First-principles data

When Al4 La5 Mg4 in I4/m, no. 87 is calculated with DFT (r2SCAN), the ρ × λ (worst axis) is 32.7 ×10⁻¹⁶ Ω m² and the transport spin polarization is -2 %.
We ran DFT (r2SCAN) on Cr1 Mg2 S8 Ti3 in R3̄m, no. 166 and found that its ρ × λ (worst axis) is 57.8 ×10⁻¹⁶ Ω m² and its transport spin polarization is 100 %.
When Ag1 Ga1 In5 in C2/c, no. 15 is calculated with DFT (r2SCAN), the ρ × λ (worst axis) is 14.0 ×10⁻¹⁶ Ω m².
When Mn6 Si6 Y1 in P6/mmm, no. 191 is calculated with DFT (r2SCAN), the ρ × λ (worst axis) is 99.7 ×10⁻¹⁶ Ω m².
When La3SbSe2 in P-3m1 is calculated with r2SCAN+rVV10, the ρ × λ (worst axis) is 27.6 ×10⁻¹⁶ Ω m².
We ran DFT (r2SCAN) on Ga1 La2 Pt3 Sn4 in P4̄m2, no. 115 and found that its ρ × λ (worst axis) is 46.3 ×10⁻¹⁶ Ω m².
We ran DFT (r2SCAN) on Ir1 Ni1 Sn4 in P4/mmm, no. 123 and found that its ρ × λ (worst axis) is 21.9 ×10⁻¹⁶ Ω m².
When cementite-type Fe₃B is calculated with DFT (r2SCAN), the ρ × λ (worst axis) is 15.7 ×10⁻¹⁶ Ω m² and the transport spin polarization is 69 %.
We ran DFT (r2SCAN) on Mg3 Pt2 Sr1 in C2/m, no. 12 and found that its ρ × λ (worst axis) is 28.9 ×10⁻¹⁶ Ω m².
When Co1 Ir2 Sc3 in P3̄m1, no. 164 is calculated with DFT (r2SCAN), the ρ × λ (worst axis) is 26.6 ×10⁻¹⁶ Ω m².
We ran DFT (r2SCAN) on Sr4PdIn3 in Pmm2 and found that its ρ × λ (worst axis) is 93.7 ×10⁻¹⁶ Ω m².
When Cu6Zn2Ga in C2/m is calculated with DFT (r2SCAN), the ρ × λ (worst axis) is 8.61 ×10⁻¹⁶ Ω m².
We ran DFT (r2SCAN) on Pd1 Rh1 W1 in Cmcm, no. 63 and found that its ρ × λ (worst axis) is 19.6 ×10⁻¹⁶ Ω m².
When Co1 Mn3 P4 in Pm, no. 6 is calculated with DFT (r2SCAN), the ρ × λ (worst axis) is 155 ×10⁻¹⁶ Ω m².
When Mg1 Sc5 Zn4 in P4/mmm, no. 123 is calculated with DFT (r2SCAN), the ρ × λ (worst axis) is 18.8 ×10⁻¹⁶ Ω m².
We ran DFT (r2SCAN) on Bi1 S1 Sc2 in R3̄m, no. 166 and found that its ρ × λ (worst axis) is 41.8 ×10⁻¹⁶ Ω m².
When Al1 Ca1 In2 Pd4 in R3̄m, no. 166 is calculated with DFT (r2SCAN), the ρ × λ (worst axis) is 18.9 ×10⁻¹⁶ Ω m².
When Hf1 In5 Sc4 in P4/mmm, no. 123 is calculated with DFT (r2SCAN), the ρ × λ (worst axis) is 45.1 ×10⁻¹⁶ Ω m².
When Al4 Cu1 Ga1 in C2/m, no. 12 is calculated with DFT (r2SCAN), the ρ × λ (worst axis) is 8.22 ×10⁻¹⁶ Ω m².
We ran DFT (r2SCAN) on Ga4 Sn1 in I4/mmm, no. 139 and found that its ρ × λ (worst axis) is 14.2 ×10⁻¹⁶ Ω m².
When C3 Gd2 Mo2 in C2/m, no. 12 is calculated with DFT (r2SCAN), the ρ × λ (worst axis) is 64.2 ×10⁻¹⁶ Ω m².
We ran DFT (r2SCAN) on Ga4 Pt1 Rh3 Sr2 in P4̄m2, no. 115 and found that its ρ × λ (worst axis) is 32.3 ×10⁻¹⁶ Ω m².
When Al1 Sr5 Zn4 in P4/mmm, no. 123 is calculated with DFT (r2SCAN), the ρ × λ (worst axis) is 21.0 ×10⁻¹⁶ Ω m².
When Co2 La3 Ni7 in R3̄m, no. 166 is calculated with DFT (r2SCAN), the ρ × λ (worst axis) is 52.7 ×10⁻¹⁶ Ω m².
We ran r2SCAN+rVV10 on Au1 La1 Sb1 in P3m1, no. 156 and found that its ρ × λ (worst axis) is 23.8 ×10⁻¹⁶ Ω m².
When Mg4 Sr3 in I4/mmm, no. 139 is calculated with DFT (r2SCAN), the ρ × λ (worst axis) is 17.8 ×10⁻¹⁶ Ω m².
When La3Pd2Ag4 in C2/m is calculated with DFT (r2SCAN), the ρ × λ (worst axis) is 24.5 ×10⁻¹⁶ Ω m².
When Au2 Ca1 Sc1 in P4/mmm, no. 123 is calculated with DFT (r2SCAN), the ρ × λ (worst axis) is 10.7 ×10⁻¹⁶ Ω m².
We ran DFT (r2SCAN) on Ag2 Pd1 Pt3 in P3̄m1, no. 164 and found that its ρ × λ (worst axis) is 24.7 ×10⁻¹⁶ Ω m² and its transport spin polarization is 9 %.
When Nb1 Ru2 Ta6 in C2/m, no. 12 is calculated with DFT (r2SCAN), the ρ × λ (worst axis) is 13.6 ×10⁻¹⁶ Ω m².
We ran DFT (r2SCAN) on Ag5 Ba1 In7 in Imm2, no. 44 and found that its ρ × λ (worst axis) is 21.4 ×10⁻¹⁶ Ω m².
We ran DFT (r2SCAN) on Al4 Mn1 Ni1 Y2 in Amm2, no. 38 and found that its ρ × λ (worst axis) is 62.7 ×10⁻¹⁶ Ω m².